Calculated properties

a La$_3$Zr/a-Al$_2$O$_3$ gate stack was studied in r²SCAN with HSE06 band edges (remark: a learned potential made the glass; doubtful), where its p-SBH equals 4.986 eV.
Within r²SCAN with HSE06 band edges, a largely disordered BePt/a-ZrO$_2$ gate stack (remark: a learned potential made the glass; doubtful) is found to have a p-SBH of 3.595 eV.
Mo3Ba on amorphous HfO2 was studied in r²SCAN with HSE06 band edges (remark: a learned potential made the glass; doubtful), where its p-SBH equals 4.587 eV.
Within r²SCAN+rVV10 with HSE06 band edges, Cu$_3$Sn(001)/CsPbCl$_3$(100) (remark: this method failed a lab check: a barrier's change between two metals on one substrate) is found to have a p-SBH of 0.650 eV.
Within r²SCAN with HSE06 band edges, a largely disordered Be$_3$Al/a-HfO$_2$ gate stack, with 4.5 interfacial O atoms per nm² (remark: a learned potential made the glass; doubtful) is found to have a p-SBH of 4.443 eV.
Within r²SCAN with HSE06 band edges, a Mo/a-SiO$_2$ gate stack (remark: a learned potential made the glass; doubtful) is found to have a p-SBH of 5.24 eV.
Within r²SCAN with hybrid band edges, the GaN/a-Nd$_{0.7}$Ta$_{0.3}$O$_{1.8}$ interface (remark: a learned potential made the glass; 4f levels left out) is found to have a hole injection barrier of 0.677 eV.
Fd-3m YRh2(100) on I4/mmm K2MgH4(001) was studied in r²SCAN+rVV10 with HSE06 band edges (remark: this method failed a lab check: a barrier's change between two metals on one substrate), where its p-SBH equals 3.69 eV.
Within r²SCAN with HSE06 band edges, an Os$_3$Be/a-Al$_2$O$_3$ gate stack (remark: a learned potential made the glass; doubtful) is found to have a p-SBH of 4.099 eV.
Within r²SCAN with hybrid band edges, amorphous CaHfO3 on 4H-SiC (remark: a learned potential made the glass) is found to have a hole injection barrier of 2.52 eV.
largely disordered RuSr on amorphous Al2O3 with 7 O/nm² between them was studied in r²SCAN with HSE06 band edges (remark: a learned potential made the glass; doubtful), where its p-SBH equals 5.177 eV.
the 4H-SiC/a-Al$_{0.5}$Sc$_{0.5}$O$_{0.91}$N$_{0.39}$ interface was studied in r²SCAN with hybrid band edges (remark: a learned potential made the glass), where its hole injection barrier equals 1.025 eV.